DFT results

tetragonal Cu2ZnTiS4 in I-42m was studied in r2SCAN, where its largest shear thickness coupling k2 equals 0.1 %, its largest clamped film e31f equals 0.15 C/m² and its largest harvesting figure equals 0.2 GPa.
Within r2SCAN, triclinic SrCuF6 in P-1 is found to have a shear modulus of 23.1 GPa, a Young's modulus of 60.5 GPa, a Poisson ratio of 0.31, a density of 4.54 g/cm³, a hydrostatic bulk modulus of 49.2 GPa and a universal anisotropy index of 2.5.
orthorhombic MoRh2Ir in Cmcm was studied in r2SCAN, where its interband ε2 (3 eV) equals 39 and its interband ε2 (5 eV) equals 9.3.
Within r2SCAN, orthorhombic ErCoSi in Pnma (remark: 4f moments left out) is found to have a log moment slope with log volume of 3.97 and a hydrostatic bulk modulus of 107 GPa.
anti-CdCl2-type caesium oxide (ε_biax = +1.5% in the (0001) plane) was studied in PBEsol (remark: without LO-TO splitting), where its top optical phonon equals 277 cm-1.
Within r2SCAN+rVV10, orthorhombic Y5BiSb4 in Immm is found to have a resistivity times mean free path along worst axis of 73.1 ×10⁻¹⁶ Ω m².
Within r2SCAN+rVV10, YH2(111) [Fm-3m]/ZrO2(111) [Fm-3m] is found to have a shortest distance across of 2.20 Å and an interface dipole of -0.56 eV.
Within r2SCAN+U, FeScTaO5 in P21 is found to have a density of 5.82 g/cm³ and an energy above competing phases of 19 meV/atom.
Within HSE06+D3, a 2D sheet of orthorhombic ordered InSe0.5S0.5 in Pmn21 (layer count 3) is found to have a cleavage energy of 0.2 J/m2.
Within at 0 K, r2SCAN, MgGeP2 in I-42d is found to have a largest clamped Pockels coefficient r of 3.54 pm/V, a clamped n³r over the permittivity along the field in the best direction of 8.13 pm/V and a largest clamped n³r of 86.0 pm/V.
Within r2SCAN+rVV10, monoclinic erbium orthoborate in C2/c is found to have a density of 7.14 g/cm³ and an energy above competing phases of -53 meV/atom.
orthorhombic Ti2NbPt3 in Imma was studied in PBEsol (remark: without LO-TO splitting), where its top optical phonon equals 296 cm-1.
Within r2SCAN, a pair made of a beryllium atom occupying a gallium lattice site and the gallium self-interstitial in beta-gallium(III) oxide in C2/m (remark: Be_Ga–Ga_i(+2) has rearranged away from the named sites; the host may rearrange around Be_Ga–Ga_i(0); at or just beyond a band edge in HSE06) is found to have a transition level above valence band (+2/0) of 3.44 eV.
Within PBEsol, orthorhombic cadmium sulphide in Pmmn is found to have a lowest optical phonon at the zone centre (negative if imaginary) of 30.21 cm⁻¹, a mean lattice thermal conductivity at 300 K of 3.414 W/(m K) and a mean lattice thermal conductivity at 300 K with a single isotope of each element of 3.457 W/(m K). Experimentally, CdS (P63mc) has a thermal conductivity of 0.2 W/(cm K) (300 K).
orthorhombic CoPd3O6 in Cmmm was studied in HSE06, where its sizes of the largest moments within atomic spheres (Co) equals 2.67 μB.
tetragonal TaGa2 in I41/amd was studied in r2SCAN, where its permittivity at 633 nm (ε1) equals 3.8 and its permittivity at 633 nm (ε2) equals 28.
The (01-12) surface of CaFe2Ti2(PO4)6 in R3 (ending in CaO (out of CaO3) over O and, on the other side, ending in 2 O (out of CaO3) over O) was studied in r2SCAN, where its mean surface energy equals 0.66 J/m², its filled surface states above valence top equals 0.37 eV and its mean tensile surface stress averaged over directions equals 0.3 N/m.
orthorhombic RbCuZnS2 in Cmme was studied in r2SCAN, where its energy above hull equals 19 meV/atom, its cohesive energy equals 3.32 eV/atom and its density equals 3.98 g/cm³. In experiments on RbCuZnS2 (tetragonal), the density is 4.34 g/cm³ (calculated from X-ray cell).
Within r2SCAN+rVV10, chalcopyrite cadmium tin arsenide is found to have a percent change of axes for 1 percent of volume (a) of 0.33 and a percent change of axes for 1 percent of volume (c) of 0.34.
Cd substituting for In in CsCl-type RhIn in Pm-3m (1 in 16) was studied in r2SCAN, where its density of states within about 0.4 eV of the Fermi level equals 0.448 states/eV per atom.
Mg(0001) deposited on Ti-terminated Ti3AlC2(0001) was studied in r2SCAN+rVV10, where its work of separation equals 2.61 J/m², its work of adhesion (at most twice the metal's surface energy) equals 1.33 J/m², its contact angle equals 0 degrees and its spacing equals 2.65 Å.
Within r2SCAN, monoclinic CaTe2O5 in P21/c is found to have an elastic constant (C44) of 19.4 GPa, an elastic constant (C55) of 27.1 GPa, an elastic constant (C66) of 7.9 GPa, an elastic constant (C15) of -19.5 GPa, an elastic constant (C25) of -2.1 GPa and an elastic constant (C35) of -3.8 GPa.
tetragonal Ta8Co2SiGe in P422 was studied in LDA, where its density of states within about 0.4 eV of the Fermi level equals 0.821 states/eV per atom and its energy of mixing from Ta4CoSi and Ta4CoGe in the I422 structure equals -2.613 meV/atom.
RbBiNiCl6 in P312 was studied in r2SCAN+U+rVV10, where its energy above hull equals 47 meV/atom, its density equals 3.43 g/cm³ and its formation energy with spin-orbit coupling equals -1.296 eV/atom.